First-principles data

Formula	Space group	Theory	Result
tetragonal ScAg2Au	I-4m2, #119	r²SCAN	ρλ along the worst axis 19.3 ×10⁻¹⁶ Ω m²
Ni5Pt6	P2/m	r²SCAN	ρλ along the worst axis 12.0 ×10⁻¹⁶ Ω m²; transport spin polarization 42 %
Li2Ag2Al	C2/m	r²SCAN	ρλ along the worst axis 11.9 ×10⁻¹⁶ Ω m²
La5Ir2Zn5	C2/m	r²SCAN	ρλ along the worst axis 23.5 ×10⁻¹⁶ Ω m²
orthorhombic CaPdZn3	Cmcm, #63	r²SCAN	ρλ along the worst axis 21.6 ×10⁻¹⁶ Ω m²
CrRh4Pt	Pmmm	r²SCAN	ρλ along the worst axis 9.97 ×10⁻¹⁶ Ω m²
rhombohedral Sr2Pd3In	R-3m, #166	r²SCAN	ρλ along the worst axis 20.9 ×10⁻¹⁶ Ω m²
monoclinic Co4Au2Si7	C2/m, #12	r²SCAN	ρλ along the worst axis 33.2 ×10⁻¹⁶ Ω m²